DFT results

URhAl (space group P-62m)
functional: DFT-r2SCAN
volume of the unit cell (9 atoms): 170.1 Å³
volume per atom: 18.90 Å³

NiGeO₂ (space group P2₁/c)
functional: r2SCAN+U
cell volume V: 216.6 Å³
number of formula units Z: 4

NbW₃Se₈ (space group Pmm2)
functional: GFN1-xTB (tight binding)
cell volume (12 atoms): 221.7 Å³

Cu2TiO5 (space group C2/m)
functional: DFT-r2SCAN
conventional cell volume: 346.2 Å³
number of atoms in the cell: 32